As3Ga3Ge2TeZn (space group No. 164) by r²SCAN+rVV10 → density 5.46 g/cm³, energy above competing phases 92 meV/atom, cohesive energy 3.34 eV/atom, states at Fermi level 0.21 per eV per atom
NiGaF5 (space group P21212) by r²SCAN+U → density 4.83 g/cm³, energy above competing phases 19 meV/atom
nickel germanide (NiGe4) (space group No. 123) by r²SCAN+rVV10 → density 6.86 g/cm³
Fe-Ni-Pt compound Fe2Ni3Pt (space group No. 123) by PBEsol → density 11.51 g/cm³, mean distance to the nearest neighbour 2.492 Å, lattice constant a 2.567 Å, lattice constant c 10.56 Å, mean distance from the Pt site to its 12 nearest neighbours 2.611 Å
Ga7C (space group Fmm2) by r2SCAN → density 5.68 g/cm³, energy above competing phases 43 meV/atom, cohesive energy 3.39 eV/atom, states at Fermi level 0.17 per eV per atom
BiPtS3 (space group P3) by r²SCAN+rVV10 → density 7.33 g/cm³, energy above competing phases 73 meV/atom, cohesive energy 3.97 eV/atom, states at Fermi level 0.08 per eV per atom
Ge3N4Y2 (space group No. 115) by r2SCAN → density 5.54 g/cm³, energy above competing phases 173 meV/atom, cohesive energy 5.10 eV/atom, states at Fermi level 0.09 per eV per atom
a-HfO2–SiO2–Ta2O5 (91.3 mol% HfO2, 6.2 mol% SiO2, 2.6 mol% Ta2O5) by r²SCAN+rVV10 (remark: a learned potential made the glass) → density 8.989 g/cm³, Young's modulus 138.306 GPa, mean coordination of the cations 6.131, mean bond length 2.077 Å, formation energy -3.632 eV/atom
Mn-Ni-Zn compound MnNi6Zn (space group No. 123) by r2SCAN → density 8.87 g/cm³, energy above competing phases 14 meV/atom, cohesive energy 4.23 eV/atom, states at Fermi level 0.58 per eV per atom
Cu16Hg7ReSi8Te24S8 (space group Cm) by r²SCAN+rVV10 → density 6.38 g/cm³, energy above competing phases 102 meV/atom, cohesive energy 3.31 eV/atom, states at Fermi level 0.03 per eV per atom
As2F2O8SrV2 (space group No. 1) by r²SCAN+U → density 4.22 g/cm³, energy above competing phases 36 meV/atom
hafnium cobalt germanide (Hf6CoGe2) (space group No. 189) by r2SCAN → density 12.50 g/cm³, energy above competing phases 51 meV/atom, cohesive energy 6.15 eV/atom, states at Fermi level 0.87 per eV per atom
Ho-Ir-Cu-Pb compound Ho8IrCu8Pb7 (space group No. 42), NSP calculation by r2SCAN → density 11.09 g/cm³, states at Fermi level 0.33 per eV per atom
bismuth iridium oxide (BiIrO3) (space group No. 63) by r²SCAN+rVV10 → density 12.20 g/cm³, energy above competing phases 93 meV/atom, cohesive energy 4.77 eV/atom
a-Ge5Sb26Te69 (at.%) by r²SCAN+rVV10 (remark: a learned potential made the glass) → density 5.855 g/cm³, Young's modulus 22.853 GPa, mean coordination 2.640, mean bond length 2.873 Å, formation energy 0.024 eV/atom
W-Ru-Co compound W2Ru5Co (space group No. 38) by r2SCAN → density 14.19 g/cm³, mean distance to the nearest neighbour 2.646 Å, lattice constant a 4.290 Å, lattice constant b 5.423 Å, lattice constant c 9.376 Å, mean distance from the Co site to its 12 nearest neighbours 2.669 Å